According to r2SCAN+rVV10, ZnAu2SnTe4 [I-42m] has a volume of the unit cell of 496.5 Å³ and a number of atoms in the cell of 16.
According to MEAM (force field), PdNi [C2/m] has a volume of the unit cell of 104.6 Å³ and a number of atoms in the cell of 8.
According to SevenNet-0 (machine-learned potential), B2 YIr [Pm-3m] has a unit cell volume of 40.63 Å³ and a number of formula units Z of 1.
At the MACE-MPA-0 (machine-learned potential) level, LaCeTiAlO$_{6}$ [R3] shows a volume of the conventional unit cell (hexagonal axes) of 349.2 Å³ and a number of atoms in the cell of 30.
At the r2SCAN+rVV10 level, ordered MgSe$_{0.2}$S$_{0.8}$ [R-3m] shows a unit-cell volume (hexagonal axes) of 542.7 Å³ and a number of atoms in the cell of 30.
At the PET-OMAD-S (machine-learned potential) level, GaSbNP [P3m1] shows a volume of the unit cell of 147.1 Å³ and a number of atoms in the cell of 8.
According to PET-OMAD-S (machine-learned potential), B2 MgTl has a conventional cell volume of 47.06 Å³ and a number of atoms in the cell of 2.
According to GFN1-xTB (tight binding), zinc blende indium phosphide has a cell volume of 213.3 Å³ and a number of formula units Z of 4.
At the r2SCAN+U level, La2ZnMnO6 [C2/m] shows a conventional cell volume (20 atoms) of 236.4 Å³ and a volume per atom of 11.82 Å³.
According to SevenNet-0 (machine-learned potential), Be$_{3}$ZnO$_{4}$ [I-42m] has a unit cell volume (16 atoms) of 130.5 Å³.
At the r2SCAN meta-GGA level, Lu2CrTh3O12 [Cm] shows a cell volume V of 501.1 Å³, a number of formula units Z of 2 and a volume per atom of 13.92 Å³.
According to GFN1-xTB (tight binding), AgCuCl$_{2}$ [R3m] has a cell volume V (hexagonal axes, Z = 3) of 284.5 Å³.
At the MACE-MPA-0 (machine-learned potential) level, HfZr$_{2}$TiS$_{8}$ [C222] shows a unit-cell volume of 552.7 Å³ and a number of formula units Z of 2.
At the HSE06 hybrid DFT level, BiSeO [I4/mmm] shows a volume of the conventional unit cell (Z = 4) of 245.8 Å³.
At the DFT (PBEsol) level, GeMoO$_{5}$ [Pmn2$_{1}$] shows a unit cell volume (14 atoms) of 171.4 Å³.
According to r2SCAN meta-GGA, BaCaPd$_{4}$Si$_{4}$ [P4/mmm] has a conventional cell volume of 193.5 Å³ and a number of formula units Z of 1.
According to r2SCAN meta-GGA, Cu$_{4}$Au$_{2}$Te [P4/nmm] has a conventional cell volume of 218.0 Å³ and a number of atoms in the cell of 14.
At the DFT-LDA level, potassium triselenide [Cmc2$_{1}$] shows a volume of the unit cell of 540.4 Å³, a number of formula units Z of 4 and a volume per atom of 27.02 Å³.
At the DFT (PBEsol) level, MgTaRu$_{2}$ [Fm-3m] shows a conventional cell volume (16 atoms) of 237.7 Å³ and a volume per atom of 14.85 Å³.
According to optPBE-vdW, Mg$_{3}$CuNi$_{2}$In$_{3}$ [P-62m] has a conventional cell volume of 159.8 Å³ and a number of atoms in the cell of 9.
According to DFT (PBE), neptunium bismuthide [P4/mmm] has a unit cell volume of 56.58 Å³ and a number of atoms in the cell of 2.
According to r2SCANh, ZnBeSi2N4 [I-4] has a unit-cell volume (16 atoms) of 147.7 Å³ and a volume per atom of 9.230 Å³.
According to HSE06 hybrid DFT, PtPd [Pmmn] has a unit cell volume of 59.81 Å³ and a number of formula units Z of 2.
At the r2SCAN+rVV10 level, scandium(III) sulfide [P2$_{1}$/m] shows a volume of the unit cell (Z = 2) of 214.9 Å³ and a volume per atom of 21.49 Å³.